Simulation summary

At the r²SCAN level, AlGaHfZn (Pmmm) shows a number of 4p electrons per gallium atom in filled states of 2.5, a centre of gravity of the occupied Ga 4p states with respect to the Fermi energy of -3.94 eV, a number of 3p electrons per aluminum atom in filled states of 2.3 and a centre of gravity of the occupied Al 3p states with respect to the Fermi energy of -4.11 eV. At the HSE06 level, InMn (Pm$\bar{3}$m) (remark: not the ground state) shows an atomic volume of 20.8 Å3/atom.